Calculated properties

CHGNet 0.3.0 (machine-learned potential) predicts that cubic SRO [Pm-3m] has a cell volume of 63.19 Å³ and a number of formula units Z of 1.
r2SCAN predicts that Ir4Ge5 [P2_1/m] has a cell volume of 286.2 Å³ and a number of formula units Z of 2.
r2SCAN gives Pd2Au [I4/mmm] a cell volume (6 atoms) of 94.53 Å³ and a volume per atom of 15.75 Å³.
PET-MAD-S 1.6 (machine-learned potential) predicts that YRh2As2 [P4/nmm] has a cell volume (Z = 2) of 175.7 Å³.
MACE-MPA-0 (machine-learned potential) gives VRe2 [Fd-3m] a cell volume (Z = 8) of 382.8 Å³.
PBEsol gives Nb8InHgAl2C4 [Imm2] a cell volume of 477.2 Å³ and a number of atoms in the cell of 32.
HSE06 gives NaO2Cl [C2/c] a cell volume of 249.2 Å³ and a number of formula units Z of 4.
r2SCAN+U gives Ni10Co5O16 [R-3m] a cell volume (hexagonal axes) of 870.5 Å³ and a number of atoms in the cell of 93.
r2SCAN predicts that In2GeSTe2 [P3m1] has a cell volume of 163.7 Å³, a number of atoms in the cell of 6 and a volume per atom of 27.28 Å³.
vdW-DF-C09 predicts that Hf2TaZrS8 [P3m1] has a cell volume (Z = 1) of 244.6 Å³.
r2SCAN predicts that FeSn5 [I4/mcm] has a cell volume of 582.9 Å³ and a number of atoms in the cell of 24.
r2SCAN predicts that ordered SrCu2Sb0.5As1.5 [P-4m2] has a cell volume (10 atoms) of 195.3 Å³ and a volume per atom of 19.53 Å³.
r2SCAN+rVV10 gives ordered Mg0.25Cd0.75Se [P-43m] a cell volume of 222.2 Å³ and a number of atoms in the cell of 8.
r2SCAN+rVV10 gives Be4AlC2N [P3m1] a cell volume (Z = 1) of 61.44 Å³ and a volume per atom of 7.680 Å³.
PET-MAD-S 1.6 (machine-learned potential) predicts that ZrTaB4 [Immm] has a cell volume of 115.8 Å³ and a number of formula units Z of 2.
PBEsol predicts that Sc10MnRu [P-1] has a cell volume of 253.1 Å³ and a number of atoms in the cell of 12.
rev-vdW-DF2 gives hexagonal GST124 [R-3m] a cell volume (hexagonal axes, 21 atoms) of 653.2 Å³.
rVV10 predicts that Hf2NbSnS8 [P2/m] has a cell volume of 268.5 Å³, a number of atoms in the cell of 12 and a volume per atom of 22.38 Å³.
r2SCAN+U predicts that Fe4O3F5 [Cmcm] has a cell volume (Z = 4) of 540.5 Å³ and a volume per atom of 11.26 Å³.
r2SCAN gives CsAg3S2 [R-3m] a cell volume (hexagonal axes) of 616.0 Å³ and a number of formula units Z of 3.
PBEsol gives CuSn2GaO4 [C2/m] a cell volume (Z = 2) of 221.0 Å³ and a volume per atom of 13.81 Å³.
r2SCAN gives Ta4ZnPbC2 [P-6m2] a cell volume of 122.2 Å³ and a number of formula units Z of 1.
r2SCAN predicts that Ta2NbMn3Co3Ga3 [Imm2] has a cell volume of 307.6 Å³ and a number of formula units Z of 2.
HSE06 gives CrB [Cmcm] a cell volume (Z = 4) of 64.38 Å³.
r2SCAN+rVV10 predicts that LaOs2B2 [I4/mmm] has a cell volume of 162.5 Å³, a number of formula units Z of 2 and a volume per atom of 16.25 Å³.
HSE06 gives zinc selenide [I4/m] a cell volume (Z = 8) of 441.6 Å³ and a volume per atom of 27.60 Å³.
MACE-MPA-0 (machine-learned potential) predicts that La2RhPdGe4 [Amm2] has a cell volume of 340.8 Å³ and a number of atoms in the cell of 16.
PET-OMat-S (machine-learned potential) predicts that HfPtCu4 [F-43m] has a cell volume of 324.8 Å³ and a number of atoms in the cell of 24.
r2SCAN predicts that Ti4Co7Si4 [P-4m2] has a cell volume (15 atoms) of 181.5 Å³.
PBEsol gives Ga7AsSb6 [R3m] a cell volume (hexagonal axes, Z = 3) of 1163 Å³ and a volume per atom of 27.70 Å³.
PBEsol predicts that NbV3 [P4/nmm] has a cell volume of 113.0 Å³ and a number of formula units Z of 2.
PBEsol predicts that MnCr2SnO6 [R3] has a cell volume (hexagonal axes, Z = 3) of 315.1 Å³.